First-principles data

spin-polarised G0W0 from r2SCAN (with r2SCAN+U's spin-orbit coupling added) gives quadruple perovskite SrCu3Sn4O12 (start: r²SCAN) a band gap by G0W0 from r2SCAN with spin-orbit coupling of 2.95 eV, a splitting of the conduction edge between the spins by G0W0 from r2SCAN with spin-orbit coupling of 0.08 eV and a margin from the conduction edge up to the lowest empty d level by G0W0 from r2SCAN with spin-orbit coupling of 0.76 eV. r²SCAN predicts that the (110) surface of CuAl2O4 [Fd-3m] (ending in O over Al) has a work function of 6.20 eV. r2SCAN+rVV10 with HSE06 band edges predicts that Ag(111) on a HfO2(210) (polar orthorhombic hafnia structure) substrate has an electron barrier of 2.69 eV. r²SCAN gives intermetallic Nb6CoGa2 [P-62m] a shear modulus of 85.3 GPa, a Young's modulus of 222 GPa, a Poisson ratio of 0.30, a density of 8.38 g/cm³, a hydrostatic bulk modulus of 186 GPa and a universal anisotropy index of 0.04.